At the r2SCAN+rVV10 level, Cu3Ni9Ge10Si2 (Pm) shows a cell volume V (Z = 1) of 320.9 Å³ and a volume per atom of 13.37 Å³.

At the optB88-vdW level, zincblende MgS shows a cell volume V of 182.6 Å³ and a number of formula units Z of 4.

According to r2SCAN+D3(BJ), anatase TiO2 (I41/amd) has a cell volume V (Z = 4) of 136.4 Å³.

At the DFT (PBEsol) level, Ti2WVSi4 (Pmm2) shows a cell volume V (8 atoms) of 112.8 Å³ and a volume per atom of 14.10 Å³.

According to PBE+D3(BJ), InAuI4 (C2/m) has a cell volume V (12 atoms) of 418.4 Å³.

At the r2SCAN meta-GGA level, CuLiNa2Te2 (Ibam) shows a cell volume V of 565.0 Å³, a number of formula units Z of 4 and a volume per atom of 23.54 Å³.

According to r2SCAN meta-GGA, Cd6Mg5HgS6Te6 (P31m) has a cell volume V (Z = 1) of 704.3 Å³ and a volume per atom of 29.34 Å³.

At the DFT (PBEsol) level, Cu5Sc (P6/mmm) shows a cell volume V (Z = 1) of 80.86 Å³.

At the r2SCAN meta-GGA level, Sr4GeSiB4O14 (P1) shows a cell volume V of 287.8 Å³ and a number of formula units Z of 1.

At the rSCAN level, Pt3ZnO6 (Cmmm) shows a cell volume V of 225.0 Å³ and a number of formula units Z of 2.

According to r2SCAN+rVV10, BaSn6Te8 (P-3) has a cell volume V (Z = 1) of 506.6 Å³ and a volume per atom of 33.77 Å³.

According to r2SCAN+D3(BJ), CdSrSi (I-4m2) has a cell volume V of 313.8 Å³ and a number of formula units Z of 4.